Computed values

At the r2SCAN+rVV10 level, La3SbS2 in Immm shows a La–S nearest-neighbor distance of 2.95 Å and a La–Sb nearest-neighbor distance of 3.07 Å.
At the r2SCAN level, SmPdTl in P-62m shows a Pd–Tl nearest-neighbor distance of 2.84 Å and a Sm–Pd nearest-neighbor distance of 3.07 Å.
According to r2SCAN, ZrFe$_{4}$Si$_{2}$ (zirconium iron silicide) in Pnnm has a Fe–Si nearest-neighbor distance of 2.33 Å and a Zr–Si nearest-neighbor distance of 2.84 Å.
According to r2SCAN, intermetallic Ca$_{3}$Ag$_{3}$Au$_{2}$ in P$\bar{6}$2m has an Ag–Au nearest-neighbor distance of 2.90 Å and a Ca–Au nearest-neighbor distance of 3.03 Å.